Simulation summary

Ag(001) on B-ended ReB2(0001) (rhenium diboride structure); r2SCAN+rVV10; ideal work of separation (W_sep) 1.76 J m⁻²; interfacial work of adhesion (bounded above by 2γ of the metal) 1.76 J m⁻²; contact angle θ 69 deg; interface distance d_int 2.24 Å